RhSmH$_{3}$ [Cmcm] by r²SCAN => shear elastic modulus 58 GPa, Young's modulus (Y) 147 GPa
I-42d MgGeP2(101) on F-43m AlAs(110) by r2SCAN+rVV10 => W$_{sep}$ 0.90 J m-2, shortest interatomic distance across the interface 2.36 Å, interface dipole -0.57 eV
In$_{5}$Ba$_{6}$ [Immm] by r²SCAN => mean Ba Bader volume 34.5 Å³, mean In Bader volume 51.2 Å³
K$_{3}$As$_{2}$Te$_{4}$ [P2$_{1}$/c] by r²SCAN => calculated bandgap energy 1.4 eV
Al$_{4}$AgAu$_{3}$La$_{2}$ [C222], Pb$_{\mathrm{Al}}$ center (site 2 of 3), on 1 of 12 sublattice sites by GGA-PBEsol => density of states within about 0.4 eV of the Fermi energy 0.528 states/eV per atom
CsHoSiS4 [P212121], at 300 K by r2SCAN+rVV10 => median group velocity of heat-carrying phonons along the direction of highest thermal conductivity 1.2 km s⁻¹, κ-weighted median phonon lifetime for transport along the most conductive direction 8.3 ps
Al$_{2}$V$_{3}$B$_{2}$ [Cmmm] by Meep, on r2SCAN => polarization extinction ratio (PER) of the wire grid at 365 nm 30.2 dB, WGP transmittance at 365 nm 65 %
Al$_{2}$Au$_{2}$Mg$_{2}$Ca [R$\bar{3}$m] by r²SCAN => calcium electric field gradient (V$_{zz}$) -0.39 ×10²¹ V/m², EFG asymmetry parameter η at the Ca site 0.00, magnitude of the Ca quadrupole coupling constant 0.384 MHz, highest nuclear quadrupole resonance frequency of calcium 0.082 MHz, magnesium electric field gradient (V$_{zz}$) 0.06 ×10²¹ V/m², EFG asymmetry parameter η at the Mg site 0.00
RuSr$_{3}$O$_{6}$ [R$\bar{3}$] by r²SCAN => magnetization M 0.2 μB/atom
Sr2ZnBiN [P4/mmm] by r²SCAN => free-carrier plasma frequency 2.31 eV, r.m.s. Fermi speed 5.53 ×10⁵ m/s, bulk resistivity × electron mean free path 56.8 ×10⁻¹⁶ Ω m², minimum plasma energy ħω_p 1.52 eV, maximum Drude plasma frequency 3.38 eV, resistivity × MFP along the best axis 31.6 ×10⁻¹⁶ Ω m²
NpNiLa$_{2}$S$_{5}$ [Cmc2$_{1}$] by r²SCAN => average La Bader charge 1.89 e, average Ni Bader charge 0.40 e, average Np Bader charge 1.83 e, average S Bader charge -1.20 e
InFe$_{4}$BaO$_{7}$ [P2$_{1}$] by r2SCAN+U => K/G 3.18, speed of sound (longitudinal) 5.57 km s⁻¹, transverse sound velocity 2.62 km s⁻¹, Debye-averaged speed of sound 2.95 km s⁻¹, Θ$_{D}$ 370 K, theoretical minimum κ$_{L}$ 1.1 W/m-K
Rb2NpTa3O12 [R-3m] by HSE => calculated E$_{g}$^dir 2.52 eV, calculated E$_{g}$ (with SOC) 2.24 eV, calculated minimum direct band gap with spin-orbit coupling 2.26 eV
Rh2O3(II)-type Al$_{2}$O$_{3}$, Be$_{\mathrm{Al}}$ center by r2SCAN with HSE06 band edges (remark: further charges may be stable) => E(1-/0) - E$_{VBM}$ 2.10 eV, E$_{CBM}$ - E(1-/0) 5.39 eV
Pt$_{5}$Ni$_{2}$V [Pbam] by r2SCAN with spin–orbit coupling => μ$_{orb}$ of V (spins ∥ c) 0.031 μ_B, V orbital moment for magnetization along the b axis 0.019 μ_B
BaHg$_{2}$B$_{2}$O$_{6}$ [P$\bar{1}$] by r²SCAN => hole effective mass at 8° from the b axis 1.1 m_0, hole effective mass m$_{h}$* at 17° from the (100) normal 7.5 m_0, hole effective mass at 5° from the normal to the ab plane 26 m_0
VBiCaO$_{5}$ [P$\bar{1}$] by r²SCAN => energy above the convex hull 10 meV atom⁻¹, cohesive energy per atom 5.42 eV/atom, density 5.35 g/cc, DFT+SOC formation energy -2.456 eV/atom
SnSi2CGe2 [Imm2] by BEEF-vdW => V/N 20 Å³/atom
CuIn$_{2}$Co$_{2}$ [R3m] by MACE-MPA-0 (machine-learned potential) => softest optical mode frequency at q = 0 (negative if unstable) 62.79 1/cm
MgTmNaCl$_{6}$ [P$\bar{3}$1c] by r2SCAN+rVV10 (remark: 4f levels left out) => energy above the convex hull 0.0 meV atom⁻¹, density 3.22 g/cc
IrRuBiBa$_{3}$O$_{9}$ [Cc] by r²SCAN => E$_{f}$ -2.0 eV/atom
Zn$_{4}$AgPd [C2/m] by r²SCAN => shear elastic modulus 30.0 GPa, Young's modulus (Y) 83.0 GPa, Poisson's ratio 0.38, density 9.10 g/cc, bulk modulus −V(∂P/∂V) 117 GPa, elastic anisotropy index Aᵁ 14
La2Ga3Ge2 [C2/m] by r²SCAN (remark: metallic, and in good metals electrons carry most of the heat) => K/G 1.90, speed of sound (longitudinal) 4.25 km s⁻¹, transverse sound velocity 2.36 km s⁻¹, Debye-averaged speed of sound 2.63 km s⁻¹, Θ$_{D}$ 276 K, theoretical minimum κ$_{L}$ 0.62 W/m-K
CuRh$_{2}$Y$_{4}$ [R$\bar{3}$m] by r²SCAN => spectral extent of optical hyperbolicity 0.00 eV, mean ε2 over 800–2500 nm (interband only, no Drude term) 26
In$_{2}$ZnMg$_{3}$ [P4/mmm] by r²SCAN => orbital-resolved DOS at E$_{F}$ for Zn 3d (eV⁻¹ per Zn atom) 0.005, orbital-resolved DOS at E$_{F}$ for In 5s (eV⁻¹ per In atom) 0.094, orbital-resolved DOS at E$_{F}$ for In 5p (eV⁻¹ per In atom) 0.42
Ga$_{7}$Te$_{10}$(01$\bar{1}$2) with a Rh$_{2}$P(111) overlayer by r2SCAN+rVV10 => shortest interatomic distance across the interface 2.44 Å, interface dipole -0.34 eV
Zn$_{3}$MgSe$_{4}$ (103) [I$\bar{4}$2m] by r²SCAN => specific surface energy 0.6 J m-2
Pd$_{5}$As (110) [C2/m], terminated by Pd over Pd, As, Pd, Pd and Pd by r²SCAN => work function φ 5.0 eV
Heusler AlTiPd$_{2}$ [Fm$\bar{3}$m] by r²SCAN => E$_{f}$ -0.8 eV/atom
PaThSbN$_{2}$ [I4mm] by HSE => calculated E$_{g}$^dir 0.66 eV, calculated E$_{g}$ (with SOC) 0.35 eV, calculated minimum direct band gap with spin-orbit coupling 0.38 eV
Na$_{2}$PdN$_{4}$O$_{12}$ [P2$_{1}$/c] by r2SCAN shifted to the HSE06 gap => photon energy hν at the 1 per micron onset of direct absorption 4.73 eV, calculated onset–gap separation (E$_{onset}$ − E$_{gap}$) 0.80 eV, photon energy hν at the 10 per micron onset of direct absorption 5.29 eV, direct optical absorption coefficient α at λ = 589 nm 0.00 per μm, ideal solar cell efficiency for a 0.5 μm thick absorber with direct absorption only 0.0 %
Ga$_{4}$Ca (001) [I4/mmm], terminated by a half-occupied layer of Ca over Ga by r²SCAN => specific surface energy 0.9 J m-2